Computed values

Li2CuP2O7 (C2/c, #15) was studied in DFT (r2SCAN), where its energy above hull (E_hull) equals 0.0 meV per atom, its cohesive energy of the solid equals 5.04 eV/atom and its ρ equals 2.85 g cm⁻³.
Within DFT (r2SCAN), TlV3O6(SeO3)2 (P63) is found to have an energy above hull (E_hull) of 0.0 meV per atom, a cohesive energy of the solid of 4.89 eV/atom, a ρ of 4.64 g cm⁻³ and a formation enthalpy with spin-orbit coupling of -1.808 eV/atom.
Within r2SCAN+rVV10, KSeH (P21/m) is found to have an energy above hull (E_hull) of 0.0 meV per atom, a cohesive energy of the solid of 2.81 eV/atom and a ρ of 2.65 g cm⁻³.
Within r2SCAN+U, Pb2CoPuO6 (C2/m, #12) is found to have an energy above hull (E_hull) of 155 meV per atom and a ρ of 9.64 g cm⁻³.
Within r2SCAN+rVV10, KMnSbSe3 (P21/m) is found to have an energy above hull (E_hull) of 16 meV per atom, a cohesive energy of the solid of 3.38 eV/atom, a ρ of 4.23 g cm⁻³ and a formation enthalpy with spin-orbit coupling of -0.832 eV/atom.
Within r2SCAN+U, YFeIrO6 (P-31c, #163) is found to have an energy above hull (E_hull) of 168 meV per atom, a ρ of 6.92 g cm⁻³ and a formation enthalpy with spin-orbit coupling of -1.799 eV/atom.
Within r2SCAN+rVV10, K2Hg3Ta2S8 (C2, #5) is found to have an energy above hull (E_hull) of 72 meV per atom, a cohesive energy of the solid of 3.90 eV/atom, a ρ of 5.37 g cm⁻³ and a formation enthalpy with spin-orbit coupling of -0.877 eV/atom.
HoYCBr2 (P3m1) was studied in r2SCAN+rVV10 (remark: 4f levels left out), where its energy above hull (E_hull) equals 1 meV per atom and its ρ equals 6.04 g cm⁻³.
RbGeVBr6 (P312, #149) was studied in r2SCAN+U+rVV10, where its energy above hull (E_hull) equals 75 meV per atom and its ρ equals 3.72 g cm⁻³.
Within DFT (r2SCAN), InAlF4 (C2/c) is found to have an energy above hull (E_hull) of 22 meV per atom, a cohesive energy of the solid of 4.77 eV/atom and a ρ of 4.50 g cm⁻³.
Within DFT (r2SCAN), CsTlCrO4 (P2_1/m, #11) is found to have an energy above hull (E_hull) of 6 meV per atom, a cohesive energy of the solid of 4.37 eV/atom, a ρ of 5.47 g cm⁻³ and a formation enthalpy with spin-orbit coupling of -1.824 eV/atom.
RbPrHgTe3 (Cmcm) was studied in r2SCAN+rVV10 (remark: 4f levels left out), where its energy above hull (E_hull) equals 0.0 meV per atom, its ρ equals 6.16 g cm⁻³ and its formation enthalpy with spin-orbit coupling equals -1.174 eV/atom.
Pr2TiO5 (Pnma, #62) was studied in DFT (r2SCAN) (remark: 4f levels left out), where its energy above hull (E_hull) equals 0.0 meV per atom and its ρ equals 5.60 g cm⁻³.
Within r2SCAN+rVV10, PbTe (P6_3/mmc, #194) is found to have an energy above hull (E_hull) of 171 meV per atom, a cohesive energy of the solid of 3.12 eV/atom, a ρ of 6.58 g cm⁻³ and a formation enthalpy with spin-orbit coupling of -0.238 eV/atom. Experimentally, PbTe (Fm-3m) has a cohesive energy of 465 kJ/mol (heats of formation) and a formation enthalpy of -0.364 eV/atom. Experimentally, PbTe (altaite, Fm-3m) has a density of 8.16 g/cm³ (293 K).
Within r2SCAN+U, CrAmO3 (Pnma, #62) is found to have an energy above hull (E_hull) of 0.0 meV per atom, a ρ of 9.97 g cm⁻³ and a formation enthalpy with spin-orbit coupling of -2.925 eV/atom.
Cr3Sb(PO4)6 (P1, #1) was studied in r2SCAN+U, where its energy above hull (E_hull) equals 48 meV per atom, its ρ equals 3.33 g cm⁻³ and its formation enthalpy with spin-orbit coupling equals -2.179 eV/atom.